First-principles data

PBEsol gives AuPt2 (space group C2/m) a cell volume V of 189.0 Å³ and a number of atoms in the cell of 12.

r²SCAN+D3 gives Sr₅Nb₄O₁₅ (space group P3̄c1) a cell volume V (48 atoms) of 632.6 Å³.

r2SCAN gives CuScS₂ (space group P3m1) a cell volume V of 72.40 Å³ and a number of atoms in the cell of 4.

revPBE0 predicts that AgAuIn₂S₄ (space group I4̄) has a cell volume V (Z = 2) of 398.8 Å³.